First-principles data

Crystal & Space group & Method & Single-layer thickness (outermost atoms, center to center) [Å] & Interlayer spacing in the crystal [Å] & Shortest interatomic distance between layers [Å] \\
\hline
NbTe3 & Cmcm & r²SCAN+rVV10 & 6.67 & 10.05 & 3.90 \\
Bi2O5Te & Aem2 & r²SCAN+rVV10 & 9.81 & 11.54 & 2.88 \\